Calculated properties

Task: estimate the DFT-PBEsol result for TaMoCo4Al2 (P4/mmm).
Answer: V/N 12.5 Å^3/atom

Task: estimate the DFT (r2SCAN) result for tetragonal Fr₂EuF₄ (I4/mmm, No. 139).
Answer: E_form -3.33 eV per atom

Task: estimate the r²SCAN+rVV10 with HSE06 band edges result for the Ta(110)–CaZrO₃(001) interface.
Answer: φ_Bn 1.45 eV

Task: estimate the DFT (r2SCAN) result for Sr2Cu3AuGa4 (P-4m2).
Answer: DOS at the Fermi level 0.43 per eV per atom

Task: estimate the r²SCAN+rVV10 result for monoclinic PdIBr (P2₁/c, No. 14).
Answer: calculated minimum direct energy gap 0.82 eV and calculated E_g (with SOC) 0.80 eV

Task: estimate the r²SCAN+rVV10 result for the Os(0001)–V-terminated V₂AlC(0001) interface (remark: this method failed its lab check).
Answer: ideal work of separation 6.37 J/m², adhesion energy W_ad (capped at twice the metal's surface energy) 6.37 J/m² and contact angle θ 42 deg

Q: What does hybrid DFT (HSE06) give for monoclinic Y₂AgF₈ (C2/m, No. 12) (with the lattice vectors of La₂AgF₈)?
A: The DOS within ~0.4 eV of E_F is 0.213 states/eV per atom.

Task: estimate the r²SCAN with HSE06 band edges result for Li on Hg's site in HgCd2O3 (R-3m).
Answer: (0/−) thermodynamic transition level above the valence band edge 0.40 eV and (0/−) thermodynamic transition level below the conduction band edge 0.91 eV

Task: estimate the r²SCAN with HSE06 band edges result for N vacancy in Li2CN2 (I4/mmm).
Answer: E_ZPL (hole capture, initial charge 0) 3.66 eV, relaxation energy E_rel (hole capture, initial charge 0) 1.23 eV, average phonon energy for hole capture in charge state 0 129 meV, lower limit on the Huang–Rhys factor for hole capture by a center of charge 0 9.5, classical hole capture barrier (q = 0) 1.21 eV and luminescence band maximum for radiative capture of a hole by the defect with charge 0 2.44 eV

Task: estimate the DFT (r2SCAN) result for orthorhombic Sr₅Pd₂Ag₂ (Cmce, No. 64).
Answer: DOS at the Fermi level 0.54 per eV per atom

Task: estimate the HSE06+BSE result for tetragonal ScCuOS (P4/nmm, No. 129) (at 5 GPa).
Answer: n(589 nm) with excitonic effects 2.980

Q: What does DFT (r2SCAN) give for Mg4Pt3Ag (R-3m)?
A: The main component V_zz of the EFG tensor at Ag is 0.51 ×10²¹ V/m² and the η of the EFG at Ag is 0.00.

Task: estimate the hybrid DFT (HSE06) result for rhombohedral Rb₃Sc₃PaTe₈ (R-3m, No. 166).
Answer: calculated minimum direct energy gap 1.63 eV

Task: estimate the r²SCAN+rVV10 result for AuPS2 (Pm).
Answer: CBM effective mass 0.37 m_0

Q: What does hybrid DFT (HSE06) give for monoclinic zinc chromate(VI) (C2/m, No. 12)?
A: The calculated energy band gap is 3.59 eV.

Task: estimate the DFT (r2SCAN) result for orthorhombic Zr₃TiIn (Cmcm, No. 63).
Answer: real relative permittivity (n² − k²) at 633 nm -4.0 and ε_2 at 633 nm 22

Task: estimate the DFT (r2SCAN) result for In18VMo2O36 (P1).
Answer: V/N 12.3 Å^3/atom

Task: estimate the DFT (r2SCAN) result for orthorhombic ScCoB (Pnma, No. 62).
Answer: number of electrons in occupied 3d states per Sc atom 1.8, barycentre of the filled part of the Sc 3d band referenced to the Fermi energy -2.18 eV, number of electrons in occupied 3d states per Co atom 7.9, barycentre of the filled part of the Co 3d band referenced to the Fermi energy -1.87 eV, number of electrons in occupied 2p states per B atom 2.7 and barycentre of the filled part of the B 2p band referenced to the Fermi energy -3.05 eV

Q: What does hybrid DFT (HSE06) give for a F atom occupying an O lattice site in anatase titania (I4₁/amd, No. 141) (remark: shallow levels aren't counted)?
A: The sole stable charge state q is 1 e.

Q: What does DFT (r2SCAN) give for monoclinic V₂Ni₆Pt (C2/m, No. 12)?
A: The volume-normalised absorption cross-section of a small spherical particle in water over 400–700 nm is 7.8 μm²/μm³ and the volume-normalised absorption cross-section of a small spherical particle in water over 700–1350 nm is 2.3 μm²/μm³.

Q: What does r²SCAN+U shifted to the HSE06 gap give for MnHfTaO6 (P42nm)?
A: The long-wavelength refractive index is 2.15, the electronic dielectric constant is 4.61, the n at 589 nm is 2.22, the long-wavelength birefringence is 0.189, the Δn(589 nm) is 0.206 and the ν_d is 18.

Q: What does DFT (r2SCAN) give for monoclinic Mg₂Ag₃Ga (P2/m, No. 10)?
A: The V/N is 17.5 Å^3/atom.

Q: What does hybrid DFT (HSE06) give for tetragonal CoTaWO₆ (P4₂nm, No. 102)?
A: The calculated energy band gap is 1.64 eV.

Task: estimate the DFT (LDA) result for a Sn atom occupying an Al lattice site in hexagonal Sr₃NiAl₃Ge₂ (P-62m, No. 189) (doped with 11.1% tin).
Answer: DOS within ~0.4 eV of E_F 0.434 states/eV per atom

Task: estimate the DFT (r2SCAN) result for cubic MgIn₅S₈ (F-43m, No. 216).
Answer: reflectivity (450 nm) 21 %, reflectivity (550 nm) 17 %, reflectivity (633 nm) 14 % and reflectivity (650 nm) 13 %

Q: What does r²SCAN+rVV10 give for Im-3m Na(110) on I4/mmm Pt2Si(101), fit 3?
A: The ideal work of separation is 1.69 J/m², the shortest interfacial contact distance is 2.80 Å and the work function of Na minus that of Pt₂Si is -2.13 eV.

Q: What does rVV10 give for Hf2GeS4Se2 (Cm)?
A: The lowest zone-center optical phonon frequency (negative if imaginary) is -53.62 cm-1.

Task: estimate the r²SCANh result for orthorhombic Ti₃W₂O₁₂ (Pbcn, No. 60).
Answer: E_form -2.74 eV per atom

Q: What does DFT (r2SCAN) give for orthorhombic Ti₅VIr₆ (Immm, No. 71)?
A: The G is 109 GPa, the elastic modulus (E) is 284 GPa, the Poisson's ratio σ is 0.31, the density is 13.6 g/cm3, the modulus of hydrostatic compression is 245 GPa and the universal anisotropic index is 0.33.

Task: estimate the hybrid DFT (HSE06) result for tetragonal CdIn₂GeN₄ (I-42m, No. 121).
Answer: HSE06 conduction-band complexity factor 0.9, minimum eigenvalue of the electron effective mass tensor at the HSE06 level 0.11 m_0, HSE06 electron effective mass along the heaviest direction 0.13 m_0, smallest HSE06-calculated vertical energy difference between the electron band and the next band near the CB edge 2.85 eV, assured N_v*K* for electrons (HSE06) 0.9 and assured HSE06 electron DOS effective mass 0.11 m_0

Q: What does PET-OMat-S (machine-learned potential) give for trigonal Ti₄In₂CO (P-3m1, No. 164)?
A: The lowest zone-center optical phonon frequency (negative if imaginary) is 64.95 cm-1.

Q: What does r²SCAN+rVV10 give for C11H17Br2InN4OS (P-1)?
A: The distance to the convex hull is 209 meV per atom, the E_coh per atom is 4.40 eV per atom and the density is 2.20 g/cm3.